DFT results

Compound	Symmetry	Case	Method	Remark	Result
Rb3NbF6	P-1	-	DFT (r2SCAN)	-	energy above hull 47 meV/atom; cohesive energy 4.42 eV/atom; density 3.90 g/cm³
KGdNiO3	Cmcm	-	r2SCAN+U shifted to the HSE06 gap	-	refractive index at 589 nm (along a) 1.92; refractive index at 589 nm (along b) 1.78; refractive index at 589 nm (along c) 1.97
amorphous Zr54La38Ba8 oxide	-	-	r2SCAN+rVV10	a learned potential made the glass	density 5.72 g/cm³
Sr2Pd2Ga3	C2/m	-	DFT (r2SCAN)	-	elastic constant (C44) 51.4 GPa; elastic constant (C55) 29.8 GPa; elastic constant (C66) 19.3 GPa; elastic constant (C15) -8.9 GPa; elastic constant (C25) 1.1 GPa; elastic constant (C35) 24.3 GPa
Ag3AsSe4	I-42m	(001) surface plane, terminated by half a layer of Ag, with 2 Se beneath	r2SCAN+rVV10	-	surface energy 0.33 J/m²
Li5Ni3N3	P-62m	-	DFT (r2SCAN)	-	states at the Fermi level per eV per atom of its element (Ni 3d) 0.64; states at the Fermi level per eV per atom of its element (N 2p) 0.36
ordered GaP0.125As0.875	P2	Al_Ga center (site 3 of 4), 1 of 16 replaced	r2SCAN+D4	-	substitution energy -0.33 eV
CaMnSn	P4/nmm	(101) surface plane, Ca-terminated, with Mn beneath, from the bulk band edges	DFT (r2SCAN)	-	surface electron affinity 2.18 eV
ThRh3(100) [Pm-3m] on top of Cu(100) [Fm-3m]	-	-	r2SCAN+rVV10	-	work of separation 4.01 J/m²; shortest distance across 2.51 Å; contact potential 0.172 eV
Cu4ZnS3	I-4m2	-	DFT (r2SCAN)	-	magnetic moment 0.00 μB per atom
BaS3	P21212	positive charge carriers (holes)	HSE06 with spin–orbit coupling	-	Seebeck coefficient at 900 K (doping 1e+18 per cm³) 764 μV/K; Seebeck coefficient at 900 K (doping 1e+19 per cm³) 565 μV/K; Seebeck coefficient at 900 K (doping 1e+20 per cm³) 367 μV/K; Seebeck coefficient at 900 K (doping 1e+21 per cm³) 169 μV/K
Ba2CaBiO5	Cmc21	-	DFT (r2SCAN)	-	unscreened plasma energy of free electrons 1.62 eV; least unscreened plasma energy over polarisations 0.37 eV; lowest plasmon 1.17 eV; interband onset 1.15 eV; width of clear window above plasmon 0.00 eV; sunlight absorbed by an opaque piece 83 %